First-principles data

r2SCAN+rVV10 with HSE06 band edges gives Ta(110) on a CaF2(110) substrate a Schottky barrier height for electrons of 2.70 eV.

DFT-r2SCAN predicts that Cu2Te2O5Br2 in P-4 has an E(VB) − E(VB−1) in the spin channel of the valence-band maximum of 0.02 eV.